Formula, Space group, System, Method, Cutoff frequency for 50% of the phonon heat transport [cm^-1], Cutoff frequency for 90% of the phonon heat transport [cm^-1]
sulvanite-type Cu₃NbTe₄, -, calculated at 600 K, r2SCAN+rVV10, 34, 62
Ba₃InCl₃F₆, P6₃/m, calculated at 300 K, r2SCAN meta-GGA, 32, 95
La₃Si₂O₈F, C2/c, calculated at 600 K, r2SCAN meta-GGA, 52, 471
LaPdSbO₆, P312, calculated at 600 K, r2SCAN meta-GGA, 71, 216
In₆IrO₁₂, R-3, calculated at 300 K, r2SCAN meta-GGA, 48, 155
NaYRuH₆, F-43m, calculated at 600 K, r2SCAN meta-GGA, 99, 149
KFeS₂, C2/c, calculated at 300 K, r2SCAN meta-GGA, 79, 219
Sc₂SnTe₄, C2/m, calculated at 300 K, r2SCAN+rVV10, 34, 90
antifluorite K₂O, Fm-3m, calculated at 300 K, r2SCAN meta-GGA, 75, 157
Sr₂CaS₃, Immm, calculated at 600 K, r2SCAN+rVV10, 61, 139
ZnMoO₄, P2/c, calculated at 300 K, r2SCAN meta-GGA, 83, 342
TeO₃, P6₃22, calculated at 600 K, r2SCAN meta-GGA, 99, 204
La3MnFeS7, P63, at 600 K, r2SCAN meta-GGA, 35, 93
Cu2V2O7, P-1, at 600 K, r2SCAN meta-GGA, 50, 303
Ba₂SrRuO₆, I4/m, calculated at 300 K, r2SCAN meta-GGA, 66, 394
La₃Ni₂O₇, Cmcm, calculated at 300 K, r2SCAN+U, 80, 515